Simulation summary

ordered ZnSiAs$_{1.5}$P$_{0.5}$ in C2, monoclinic | GW (G0W0 from r2SCAN) | theoretical band gap: 2.0 eV
ordered Hf$_{0.5}$Zr$_{1.5}$Zn in P4mm, tetragonal | rev-vdW-DF2 | density of states within about 0.2 eV of the Fermi level: 1.044 states/eV per atom